Simulation summary

compound; space group; case; functional; energy relative to the unstrained cell [meV/atom]; mean in-plane stress, positive in tension [GPa]
Li₅CuO₄; C2/m, #12; under biaxial strain of -1% in the (100) plane; MACE-MPA-0 (machine-learned potential); 0.934; -1.500